DFT-r2SCAN gives tetragonal Na-Ca-Bi compound NaCaBi (P4/nmm, no. 129) a half-Heusler (C1_b) relative energy E$_{rel}$ of -2 meV atom⁻¹.